tin(II) methylphosphonate [No. 14] by r2SCAN+rVV10 => m_e* at 2° from a 0.76 mₑ, effective mass of electrons at an angle of 2° to the normal of the ab plane 0.88 mₑ, electron mass parallel to the b-axis 1.5 mₑ
AuAsF6 [No. 15] by r2SCAN => effective electron mass at 7° to the [10−1] direction 0.55 mₑ, effective electron mass at 8° to the [101] direction 0.98 mₑ, electron mass parallel to the b-axis 1.1 mₑ
Ca2LaVN4 [No. 31] by r2SCAN => electron m* (∥ c) 0.85 mₑ, electron mass parallel to the b-axis 1.5 mₑ, electron effective mass along a 1.9 mₑ
LiZnGaF6 [P42nm] by r2SCAN => electron eff. mass (ab plane) 0.56 mₑ, electron m* (∥ c) 0.53 mₑ
Rb3Na(TeO3)2 [No. 164] by r2SCAN => electron eff. mass (ab plane) 0.93 mₑ, electron m* (∥ c) 1.7 mₑ
lead selenide [No. 194] by r2SCAN+rVV10 => electron eff. mass (ab plane) 1.4 mₑ, electron m* (∥ c) 0.10 mₑ; vs measured: PbSe (Fm-3m): electron mass 0.3 m_e (average weighted mass); PbSe (NaCl type, Fm-3m): electron mass 0.3 m_e (300 K, density-of-states)
Na3Cr2TiTe6 [No. 12] by r2SCAN+rVV10 => conduction-band effective mass at 5° from the c axis 2.2 mₑ, m_e* perpendicular to that axis 1.2 mₑ
Y2CSe [No. 160] by r2SCAN => electron eff. mass (ab plane) 0.27 mₑ, electron m* (∥ c) 0.65 mₑ
C6H2Cl3I [P21/c] by r2SCAN+rVV10 => conduction-band effective mass at 3° from the c axis 2.5 mₑ, electron mass parallel to the b-axis 4.9 mₑ, effective mass of electrons at an angle of 3° to the normal of the (100) plane 5.0 mₑ
K2AgAuH6 [No. 139] by r2SCAN => electron eff. mass (ab plane) 0.40 mₑ, electron m* (∥ c) 1.9 mₑ
CsPbErCl6 [No. 149] by r2SCAN+rVV10 => electron eff. mass (ab plane) 2.5 mₑ, electron m* (∥ c) 3.1 mₑ
Cu2GeTeS2 [No. 44] by r2SCAN => electron effective mass along a 0.18 mₑ, electron m* (∥ c) 0.38 mₑ, electron mass parallel to the b-axis 0.46 mₑ
Cs3NaIrO4 [No. 15] by r2SCAN => effective electron mass at 18° to the [101] direction 9.8 mₑ, electron mass parallel to the b-axis 16 mₑ, effective electron mass at 8° to the [10−1] direction 26 mₑ
Ba5NbN5 [No. 57] by r2SCAN => electron mass parallel to the b-axis 0.43 mₑ, electron m* (∥ c) 0.54 mₑ, electron effective mass along a 0.66 mₑ
C16H12CdN6O4 [C2/c] by r2SCAN+rVV10 => conduction-band effective mass at 5° from the c axis 6.3 mₑ, effective mass of electrons at an angle of 5° to the normal of the (100) plane 18 mₑ, electron mass parallel to the b-axis 25 mₑ
RbAgAu2S2 [No. 12] by r2SCAN+rVV10 => electron mass parallel to the b-axis 0.25 mₑ, effective mass of electrons at an angle of 18° to the normal of the ab plane 0.47 mₑ, m_e* at 18° from a 0.81 mₑ
Pb2CdTeO6 [No. 15] by r2SCAN => electron mass parallel to the b-axis 0.75 mₑ, m_e* at 8° from a 0.82 mₑ, effective mass of electrons at an angle of 8° to the normal of the ab plane 1.3 mₑ
NaY(IO3)4 [No. 9] by r2SCAN+rVV10 => electron mass parallel to the b-axis 2.0 mₑ, conduction-band effective mass at 2° from the c axis 6.3 mₑ, effective mass of electrons at an angle of 2° to the normal of the (100) plane 19 mₑ
MnIn2CrO6 [P1] by r2SCAN+U => m_e* at 3° from a 1.5 mₑ, conduction-band effective mass at 3° from the c axis 2.1 mₑ
Tl5AtF8 [No. 82] by r2SCAN => electron eff. mass (ab plane) 1.5 mₑ, electron m* (∥ c) 1.6 mₑ
RbKCuAs [P21/m] by r2SCAN+rVV10 => electron mass parallel to the b-axis 0.22 mₑ, electron effective mass along a 0.70 mₑ, electron effective mass perpendicular to the ab plane 0.88 mₑ
Sr2BiCrO6 [No. 12] by r2SCAN+U => electron mass parallel to the b-axis 0.66 mₑ, conduction-band effective mass at 4° from the c axis 0.68 mₑ, effective mass of electrons at an angle of 4° to the normal of the (100) plane 0.77 mₑ
BaCdOSe [No. 186] by r2SCAN+rVV10 => electron eff. mass (ab plane) 0.19 mₑ, electron m* (∥ c) 0.40 mₑ
LaCeN2I [No. 11] by r2SCAN+rVV10 => m_e* at 3° from a 8.8 mₑ, electron mass parallel to the b-axis 13 mₑ, effective mass of electrons at an angle of 3° to the normal of the ab plane 15 mₑ
CsIn4Cl5 [No. 12] by r2SCAN+rVV10 => electron mass parallel to the b-axis 0.49 mₑ, m_e* at 2° from a 0.81 mₑ, effective mass of electrons at an angle of 2° to the normal of the ab plane 1.6 mₑ
Cs2CaH2F2 [No. 139] by r2SCAN => electron eff. mass (ab plane) 0.56 mₑ, electron m* (∥ c) 0.98 mₑ
HgRuF5 [No. 15] by r2SCAN+rVV10 => m_e* at 17° from a 1.3 mₑ, electron mass parallel to the b-axis 1.7 mₑ, effective mass of electrons at an angle of 17° to the normal of the ab plane 2.4 mₑ
MnSbS2Cl [No. 12] by r2SCAN => electron mass parallel to the b-axis 0.22 mₑ, effective mass of electrons at an angle of 24° to the normal of the ab plane 1.1 mₑ, effective electron mass at 13° to the [10−1] direction 5.4 mₑ
Ag(C4H4N2)(NO2) [No. 15] by r2SCAN+rVV10 => m_e* at 2° from a 1.2 mₑ, electron mass parallel to the b-axis 1.8 mₑ, effective mass of electrons at an angle of 2° to the normal of the ab plane 1.9 mₑ
ReP2O7 [No. 2] by r2SCAN => effective electron mass at 7° to the [1−11] direction 2.8 mₑ, effective electron mass at 15° to the [10−1] direction 3.6 mₑ, effective electron mass at 21° to the [110] direction 16 mₑ
UAsSe4 [No. 10] by r2SCAN+rVV10 => electron mass parallel to the b-axis 3.1 mₑ, conduction-band effective mass at 3° from the c axis 3.2 mₑ
Li4Sm3HoSe8 [No. 166] by r2SCAN => electron eff. mass (ab plane) 0.49 mₑ, electron m* (∥ c) 0.61 mₑ